Computed values

## BaCrF5 (space group P212121)
r²SCAN+U results
cell volume (Z = 4): 390.9 Å³

## Ga2Al2In3P7 (space group Imm2)
GFN1-xTB (tight binding) results
cell volume: 657.4 Å³
number of formula units Z: 2